Computed values

Lu$_{2}$ZnO$_{4}$ (001) surface (space group C2/m, #12), top layer O, then Lu, from the bulk band edges / DFT-HSE06 / surface electron affinity: 2.7 eV